Computed values

* Y3O4Cl (Cmcm): r2SCAN electron effective mass 0.55 m_e